compound	space group	method	epitaxial strain on GaN(0001) at the optimal symmetry-conserving lattice match [%]	minimal coincident interface area (MCIA) with GaN(0001) at 2% tolerance [Å²]	misfit strain for the best simple symmetry-preserving match to GaN(0001) [%]	epitaxial strain on GaN(0001) (best simple match) [%]
Al1 C1 Dy1 O1	P6_3mc	r2SCAN	6.9	167	7.43	7.4